[r2SCAN+rVV10 with HSE06 band edges] orthorhombic ruthenium diarsenide (101)/cubic ScAuSn(100) heterointerface: valence offset (film less substrate) = -0.60 eV, conduction offset (film less substrate) = 0.25 eV
[r2SCAN+rVV10 with HSE06 band edges] Pnma MgB4(001) on C2/c SrAl4O7(100): valence offset (film less substrate) = 4.41 eV, conduction offset (film less substrate) = -0.503 eV
[r2SCAN+rVV10 with HSE06 band edges] skutterudite cobalt triantimonide (110)/cubic silicon(110) heterointerface: valence offset (film less substrate) = 0.30 eV, conduction offset (film less substrate) = -0.02 eV
[r2SCAN+rVV10 with HSE06 band edges] orthorhombic Ba2PdF6(100)/orthorhombic barium titanate (100) heterointerface: valence offset (film less substrate) = 0.35 eV, conduction offset (film less substrate) = 0.86 eV
[r2SCAN+rVV10 with HSE06 band edges] C2221 BaNb2O6(010) on F-43m LuNiSb(110): valence offset (film less substrate) = -4.06 eV, conduction offset (film less substrate) = -0.06 eV
[r2SCAN+rVV10 with HSE06 band edges] cubic barium fluoride (110)/cubic silicon(110) heterointerface, lattice match 4: valence offset (film less substrate) = -4.52 eV, conduction offset (film less substrate) = 3.20 eV
[r2SCAN+rVV10 with HSE06 band edges] tetragonal silver aluminum selenide (110)/trigonal lanthanum oxide (0001) heterointerface: valence offset (film less substrate) = 1.14 eV, conduction offset (film less substrate) = -1.82 eV
[r2SCAN+rVV10 with HSE06 band edges] γ-AgI(110)/tetragonal CdZnTe2(100) [zincblende (110)] heterointerface: valence offset (film less substrate) = -0.517 eV, conduction offset (film less substrate) = 0.230 eV
[r2SCAN+rVV10] cubic germanium(110)/tetragonal magnesium silicon arsenide (110) heterointerface, lattice match 3 (remark: this method missed its lab check): valence offset (film less substrate) = 1.03 eV, conduction offset (film less substrate) = -0.05 eV
[r2SCAN+rVV10 with HSE06 band edges] R-3 ZnTiO3(0001) on Pnma ThS2(001): valence offset (film less substrate) = -2.70 eV, conduction offset (film less substrate) = 0.41 eV
[r2SCAN+rVV10 with HSE06 band edges] Pm-3m KTaO3(110) on Pnma LaCrO3(100): valence offset (film less substrate) = -0.97 eV, conduction offset (film less substrate) = -1.95 eV
[r2SCAN+rVV10 with HSE06 band edges] tetragonal barium titanate (100)/cubic barium zirconate (110) heterointerface: valence offset (film less substrate) = -0.230 eV, conduction offset (film less substrate) = -1.62 eV
[r2SCAN+rVV10 with HSE06 band edges] cubic zinc gallate (110)/cubic silver phosphate (110) heterointerface: valence offset (film less substrate) = -2.49 eV, conduction offset (film less substrate) = 0.16 eV
[r2SCAN+rVV10 with dielectric-dependent hybrid r2SCAN band edges] tetragonal AlGaAs2(100) [zincblende (110)]/tetragonal InGaAs2(112) [zincblende (110)] heterointerface, lattice match 3 (remark: not checked against measurements): valence offset (film less substrate) = -0.45 eV, conduction offset (film less substrate) = 0.82 eV
[r2SCAN+rVV10 with HSE06 band edges] P-4m2 AlInP2(100) [zincblende (110)] on Cm ScAl3N4(010) [wurtzite (11-20)]: valence offset (film less substrate) = 1.85 eV, conduction offset (film less substrate) = -1.00 eV
[r2SCAN+rVV10 with dielectric-dependent hybrid r2SCAN band edges] tetragonal AlInAs2(100) [zincblende (110)]/chalcopyrite copper aluminum ditelluride (110) heterointerface (remark: not checked against measurements): valence offset (film less substrate) = -0.24 eV, conduction offset (film less substrate) = -0.88 eV
[r2SCAN+rVV10 with HSE06 band edges] orthorhombic Ag2BaSnS4(010)/hexagonal lanthanum bromide (10-10) heterointerface: valence offset (film less substrate) = 2.31 eV, conduction offset (film less substrate) = -0.78 eV
[r2SCAN+rVV10 with HSE06 band edges] P-3m1 Hf2N2S(0001) on P-3m1 BaMg2Sb2(0001): valence offset (film less substrate) = -1.41 eV, conduction offset (film less substrate) = -0.83 eV
[r2SCAN+rVV10 with HSE06 band edges] F-43m GaN(110) on F-43m InAs(110): valence offset (film less substrate) = -1.28 eV, conduction offset (film less substrate) = 1.43 eV
[r2SCAN+rVV10 with HSE06 band edges] cubic argon(111)/rhombohedral calcium hexafluoroplatinate (01-12) heterointerface, lattice match 3: valence offset (film less substrate) = -1.50 eV, conduction offset (film less substrate) = 4.27 eV
[r2SCAN+rVV10 with HSE06 band edges] cubic silicon(100)/rock-salt nickel oxide (100) heterointerface: valence offset (film less substrate) = 2.15 eV, conduction offset (film less substrate) = -1.36 eV
[r2SCAN+rVV10 with HSE06 band edges] cubic silicon(100)/orthorhombic silicon disulfide (010) heterointerface, lattice match 2: valence offset (film less substrate) = 2.29 eV, conduction offset (film less substrate) = -0.474 eV
[r2SCAN+rVV10 with HSE06 band edges] orthorhombic scandium aluminate (001)/cubic barium fluoride (110) heterointerface: valence offset (film less substrate) = 2.50 eV, conduction offset (film less substrate) = 0.202 eV
[r2SCAN+rVV10 with HSE06 band edges] R-3 ZnPdF6(0001) on R-3 CaPtF6(01-12): valence offset (film less substrate) = -1.98 eV, conduction offset (film less substrate) = -2.72 eV